Calculated properties

[r²SCAN+U+rVV10] CrSi2O5 (C2/m): largest atomic moment = 2.90 μB, magnetisation = 0.00 T, lead of parallel spins over the best other order = -164 meV per magnetic atom
[r2SCAN meta-GGA] Co7Hf2 (Fmmm): largest atomic moment = 1.76 μB, magnetisation = 0.98 T, size of the spin polarisation at Fermi level = 58 %, lead of parallel spins over the best other order = 59 meV per magnetic atom
[r2SCAN meta-GGA] RuNdO3 (Pnma) (remark: 4f moments left out): largest atomic moment = 0.57 μB, magnetisation = 0.00 T, lead of parallel spins over the best other order = -7.6 meV per magnetic atom
[r2SCAN meta-GGA] Y7CmB16 (P6/mmm): largest atomic moment = 6.60 μB, magnetisation = 0.00 T, size of the spin polarisation at Fermi level = 0.00 %, lead of parallel spins over the best other order = -16 meV per magnetic atom
[r2SCAN meta-GGA] Sc6FeTe2 (P-62m): largest atomic moment = 2.39 μB, magnetisation = 0.13 T, size of the spin polarisation at Fermi level = 3 %, lead of parallel spins over the best other order = 16 meV per magnetic atom
[r²SCAN+U] CrAlO3 (R3c): largest atomic moment = 2.47 μB, magnetisation = 0.77 T, lead of parallel spins over the best other order = 8 meV per magnetic atom
[r²SCAN+rVV10] MoNbCo2S6 (C2/m): largest atomic moment = 2.05 μB, magnetisation = 0.00 T, size of the spin polarisation at Fermi level = 0.00 %, lead of parallel spins over the best other order = -86 meV per magnetic atom
[r²SCAN+rVV10] Ga31NiSb24As8 (Cm) (remark: the magnetic order is undecided): largest atomic moment = 0.87 μB, magnetisation = 0.01 T, size of the spin polarisation at Fermi level = 38 %, lead of parallel spins over the best other order = 0.0 meV per magnetic atom